DFT (LDA) run on YGaCO (space group #186) (remark: doubtful: it includes the strain energy of another functional's geometry) finished: ΔEf = -1.5 eV per atom
r2SCAN+rVV10 run on Im-3m W(100) on P3121 Te(10-10) finished: minimum interfacial distance = 2.63 angstrom, interfacial dipole energy = -0.14 eV
DFT (r2SCAN) run on Sc4TeS2 (space group #63) finished: unscreened Drude plasma energy = 2.38 eV, unscreened plasma energy (minimum over polarisation directions) = 1.83 eV, ħω of the lowest plasmon = 18.03 eV, plasmonic FOM (−Re ε/Im ε) at 633 nm = 0.30, fraction of incident sunlight absorbed by an opaque specimen = 45 %, luminous transmittance of a 10 nm thick film = 38 %
r2SCAN+rVV10 run on Cs2Bi2ZnSe5 (space group #62) finished: EFG Vzz (Zn) = -1.69 ×10²¹ V/m², quadrupole asymmetry parameter for zinc = 0.54, size of the Zn NMR quadrupolar coupling CQ = 5.00 MHz, highest-frequency Zn NQR line = 1.43 MHz
r2SCAN+U run on Li3MnO4 (space group #31) finished: RMS atomic displacement (Li, a axis, 298 K) = 0.108 angstrom, b-axis RMS displacement of Li at 298 K = 0.109 angstrom, 298 K rms displacement ⟨u_c²⟩^(1/2) of lithium atoms = 0.119 angstrom, RMS atomic displacement (Mn, a axis, 298 K) = 0.076 angstrom, b-axis RMS displacement of Mn at 298 K = 0.076 angstrom, 298 K rms displacement ⟨u_c²⟩^(1/2) of manganese atoms = 0.083 angstrom
r2SCAN+U run on V2(PO4)(P2O7) (space group #2) finished: ΔEf = -2.5 eV per atom
HSE06 with spin–orbit coupling run on CuInS2 (space group #33), hole-type charge carriers finished: peak τ-scaled power factor σS²/τ at 300 K = 9.7 ×10¹⁰ W/(m K² s), peak τ-scaled power factor σS²/τ at 600 K = 29 ×10¹⁰ W/(m K² s), peak τ-scaled power factor σS²/τ at 900 K = 45 ×10¹⁰ W/(m K² s)
DFT (r2SCAN) run on LaNi2Sb2 (space group #12) finished: mean Bader effective charge QB of La = 1.53 e, mean Bader effective charge QB of Ni = -0.35 e, mean Bader effective charge QB of Sb = -0.42 e
r2SCAN with HSE06 band edges run on CsBa2Ta3O10 (space group P4/mmm), Ti on Ta's site, site 1d at 0.5 0.5 0.5 (remark: further charges may be stable) finished: unpaired electron count at charge 0 = 1, unpaired electron count at charge -1 = 0.00
hybrid DFT (HSE06) run on Ba2LaBiO6 (space group #12), V_O defect, site 4i at 0.27 0 0.19 (remark: further charges may be stable) finished: (0/2+) charge transition level above the VBM = 2.11 eV, (0/2+) charge transition level below the CBM = 1.39 eV
DFT (r2SCAN) run on Mn3B (space group #82) finished: modulus of elasticity in shear = 117 GPa, modulus of elasticity = 272 GPa, Poisson's ratio σ = 0.16, mass per unit volume = 7.14 g cm⁻³, bulk modulus = 133 GPa, universal anisotropic index = 0.36
HSE06 with spin–orbit coupling run on Al0.1875Ga0.8125N/In0.25Al0.75N on GaN(0001) finished: theoretical Eg(Al0.1875Ga0.8125N) = 3.572 eV, theoretical Eg(In0.25Al0.75N) = 3.569 eV